Computed values

Within HSE06, C15H15Cl5Cu5N3S3 (010) (space group Cm) (top layer H, then H, CN, C2H2 and Cl, from the bulk band edges) is found to have a surface EA of 1.15 eV. Within HSE06, a 2D sheet of PbAt2 (space group R-3m) (3-layer) is found to have a surface EA of 3.78 eV. The (102) surface of HfZr3O8 (space group P-1) (ending in 4 O over 2 O, from the bulk band edges) was studied in HSE06, where its surface EA equals 1.61 eV. Within HSE06, BaGa2As2 (10-1) (space group P21/c) (top layer Ga, then BaGaAs2, from the bulk band edges) is found to have a surface EA of 2.31 eV. The (100) surface of Ti3SnO8 (space group P2) (ending in 2 O over 2 Ti, from the bulk band edges) was studied in HSE06, where its surface EA equals 4.97 eV. The (112) surface of AgGaGeO4 (space group I-4) (ending in half a plane of O over AgGaGe, from the bulk band edges) was studied in HSE06, where its surface EA equals 4.44 eV. Within r²SCAN, La3MnFeS7 (10-10) (space group P63) (top layer S, then S and La, from the bulk band edges) is found to have a surface EA of 4.42 eV. Within HSE06, Bi3InMo2O12 (010) (space group C2/c) (top layer 4 O, then 2 Mo, Bi, 4 O (out of 6 O), 2 O (out of 6 O), 2 Bi, In and 2 O, from the bulk band edges) is found to have a surface EA of 5.15 eV. A 2D sheet of Sb3AsS6 (space group Pmc21) (1L) was studied in LDA (remark: doubtful), where its surface EA equals 4.92 eV. Bi3AsS3 (010) (space group P21/m) (thickness t = 4.1 Å) was studied in PBEsol, where its surface EA equals 4.21 eV. GaAl3As3Sb (11-20) (space group P3m1) (thickness t = 4.1 Å) was studied in LDA, where its surface EA equals 3.79 eV. Within r2SCAN+rVV10, C8H16FeN4Na2O4S2 (001) (space group P21/c) (top layer 2 H (out of CH2), then C (out of CH2), H, H, HN, H, H, CO, C, S, HO, N, C, Na2Fe, C, N, HO, S, C, CO, H, H, HN, H, H, CH2, CH2 and H, from the bulk band edges) is found to have a surface EA of 1.65 eV.